{"formula": "L12 Rh₃Ta", "sg": "Pm3̄m, #221", "xc": "r²SCAN", "magnetic moment [μB per formula unit]": 0.00}
{"formula": "niobium chromium nitride NbCrN₂", "sg": "P3m1, #156", "xc": "PBE", "remark": "another spin order may be lower", "magnetic moment [μB/formula unit]": 1.41}
{"formula": "barium oxide Ba₁₅O₁₄", "sg": "P3̄m1, #164", "xc": "optB86b-vdW", "magnetic moment [μB per formula unit]": 0.00}
{"formula": "Ni12PtSb3", "sg": "P4/mmm", "xc": "r²SCAN", "magnetic moment [μB/formula unit]": 2.00}
{"formula": "BF₆NO", "sg": "P1, #1", "xc": "r2SCAN+rVV10", "net moment [μB/formula unit]": 0.00}
{"formula": "Sr3Zn3Sb4", "sg": "I-43d", "xc": "r2SCAN+rVV10", "net magnetisation per formula unit [Bohr magnetons]": 0.00}
{"formula": "scandium iridium silicide ScIrSi", "sg": "Pnma, #62", "xc": "r²SCAN", "total magnetic moment [μB per formula unit]": 0.00}
{"formula": "VSSe", "sg": "P3m1", "xc": "r2SCAN+D3(BJ)", "total spin moment [μB/formula unit]": 0.97}
{"formula": "yttrium gadolinium oxide YGdO₃", "sg": "P3m1, #156", "xc": "HSE03", "remark": "other calculations of this phase find no net moment", "magnetic moment [μB per formula unit]": 7.0}
{"formula": "GeLi₃NaO₄", "sg": "P2₁/m, #11", "xc": "PBE", "net magnetic moment [μB/formula unit]": 0.00}
{"formula": "Ni₁₃Ga₉ intermetallic", "sg": "C2/m, #12", "xc": "r²SCAN", "total magnetic moment [μB per formula unit]": 0.00}
{"formula": "Li5CuO3", "sg": "C2/m", "xc": "r²SCAN", "total magnetic moment [μB/formula unit]": 0.00}
{"formula": "CrRhAl₂ intermetallic", "sg": "Fm3̄m, #225", "xc": "r²SCAN", "magnetic moment [μB per formula unit]": 3.25}
{"formula": "lead chromium selenide PbCr₂Se₄", "sg": "P2/m, #10", "xc": "r²SCAN", "total magnetic moment [μB per formula unit]": 6.00}
{"formula": "Bi₂Cu₃LuO₃Se₃", "sg": "Pmmn, #59", "xc": "r²SCAN", "net magnetic moment [μB/formula unit]": 0.00}
{"formula": "1T-TiS2", "sg": "P-3m1", "xc": "r2SCAN+D4", "net magnetic moment [μB/formula unit]": 0.00}